Calculated properties

Mn$_{3}$O$_{6}$W in R$\bar{3}$, no. 148, under uniaxial strain of -0.5% in the [11$\bar{2}$0] direction by rSCAN (remark: not the ground state; doubtful) -> hole mass (harmonic mean over directions) 2.291 m_e
tetragonal CHN in I4mm, at 4 GPa by MS-PBEl (remark: doubtful) -> hole mass (harmonic mean over directions) 2.048 m_e
Ga$_{5}$InP$_{4}$Sb$_{2}$ in Pmm2, no. 25 by TM -> hole mass (harmonic mean over directions) 0.140 m_e
CH7Ga3O in P-1, -2.4% biaxial strain in the (010) plane by rVV10 (remark: doubtful) -> hole mass (harmonic mean over directions) 1.102 m_e
C7H5FO2 in P21 by MS-PBEl (remark: doubtful) -> hole mass (harmonic mean over directions) 4.712 m_e
S$_{4}$SnTe in Pmn2$_{1}$, no. 31, two-dimensional structure, number of layers: 4 by TASK -> hole mass (harmonic mean over directions) 0.608 m_e
Cs$_{2}$GeHgSe$_{4}$ in I$\bar{4}$2m, no. 121 by PBEsol -> hole mass (harmonic mean over directions) 0.611 m_e, shear modulus (Hill average) 8.76 GPa, Young's modulus (Hill average) 23.06 GPa, elastic constant C11 33.98 GPa, elastic constant C12 11.86 GPa, elastic constant C13 7.58 GPa
Br$_{3}$IrTe$_{6}$ in R$\bar{3}$c, no. 167, under uniaxial strain of +0.75% in the [0001] direction by r2SCAN+rVV10 -> hole mass (harmonic mean over directions) 0.656 m_e, energy relative to the unstrained cell 0.301 meV/atom, uniaxial stress, positive in tension 0.446 GPa
Au$_{2}$KNaSe$_{2}$ in Amm2, no. 38 by r2SCAN -> hole mass (harmonic mean over directions) 0.785 m_e
Ba$_{3}$Br$_{2}$H$_{6}$Sr in Cm, no. 8 by optPBE-vdW (remark: doubtful) -> hole mass (harmonic mean over directions) 0.431 m_e
GaIrLiNb in F$\bar{4}$3m, no. 216 by LDA (VWN) -> hole mass (harmonic mean over directions) 0.233 m_e
AgF$_{2}$H in R$\bar{3}$m, no. 166 by PBEsol (remark: doubtful) -> hole mass (harmonic mean over directions) 5.105 m_e